{"formula": "BaAl4", "sg": "I4/mmm", "xc": "r2SCAN", "volume of the unit cell [Å³]": 236.0, "number of atoms in the cell": 10}
{"formula": "ZrSnF6", "sg": "R-3", "xc": "r2SCAN+U", "conventional cell volume (hexagonal axes) [Å³]": 493.0, "number of formula units Z": 3}
{"formula": "Rb2CdNp3O12", "sg": "P-1, #2", "xc": "r2SCAN+U", "unit cell volume [Å³]": 335.7, "number of atoms in the cell": 18, "volume per atom [Å³]": 18.65}
{"formula": "MgTaPt2", "sg": "Pmm2", "xc": "EAM (force field)", "remark": "doubtful", "unit cell volume [Å³]": 69.13, "number of atoms in the cell": 4}